According to r2SCAN+U, bismuth copper cobalt oxide (Bi4CuCoO8) (#2) has a cell volume (Z = 1) of 203.3 Å³ and a volume per atom of 14.52 Å³.
At the r²SCAN level, Ni2Si3 (P63/mmc) shows a cell volume (Z = 2) of 128.3 Å³ and a volume per atom of 12.83 Å³.
According to r²SCAN, barium calcium copper silicide (BaCaCuSi3) (#69) has a cell volume (Z = 8) of 1101 Å³ and a volume per atom of 22.94 Å³.
At the r²SCAN level, zirconium ruthenium antimonide (ZrRuSb) (#216) shows a cell volume of 251.8 Å³, a number of formula units Z of 4 and a volume per atom of 20.98 Å³.
According to PBEsol, MnCo intermetallic (#123) has a cell volume of 20.23 Å³, a number of atoms in the cell of 2 and a volume per atom of 10.12 Å³.
According to r2SCAN+D4, NaH2N (#59) has a cell volume of 74.04 Å³ and a number of formula units Z of 2.
According to r²SCAN, LiO (lithium peroxide) (#131) has a cell volume of 41.19 Å³ and a number of atoms in the cell of 4.
At the HSE06 level, Ag3AsSe4 (#215) shows a cell volume of 212.8 Å³, a number of formula units Z of 1 and a volume per atom of 26.59 Å³.
At the SevenNet-0 (machine-learned potential) level, Sc3CoAu2 intermetallic (#123) shows a cell volume of 109.2 Å³, a number of atoms in the cell of 6 and a volume per atom of 18.20 Å³.
According to r2SCAN+D3(BJ), SiO2 (silicon dioxide) (#72) has a cell volume of 453.5 Å³ and a number of atoms in the cell of 36.
According to PBE, Tm2CoIn8 intermetallic (#123) has a cell volume of 255.1 Å³ and a number of formula units Z of 1.
According to rSCAN, CSi7 (#25) has a cell volume of 137.7 Å³, a number of formula units Z of 1 and a volume per atom of 17.22 Å³.